Simulation summary

r2SCAN meta-GGA gives SrLa2Rh9 [R-3m, no. 166] a ΔEf of -0.4 eV/atom.
r2SCAN+U gives K3Ca2UO6 [C2/m, no. 12] a ΔEf of -2.9 eV/atom.
r2SCAN meta-GGA gives Cu3Zn3Te2O12 [I213] a ΔEf of -1.1 eV/atom.
r2SCAN meta-GGA predicts that CuGa [C2/m] has a ΔEf of -0.1 eV/atom.
r2SCAN+U gives Cu2TcO3 [C2/m, no. 12] a ΔEf of -1.1 eV/atom.
r2SCAN meta-GGA predicts that Zr7Al4C10 [P-3m1, no. 164] has a ΔEf of -0.7 eV/atom.
r2SCAN+D3(BJ)-ATM predicts that Sn3Si4C3 [Cm] has a ΔEf of 0.3 eV/atom.
r2SCAN meta-GGA predicts that Ag4BiSb [F-43m, no. 216] has a ΔEf of 0.1 eV/atom.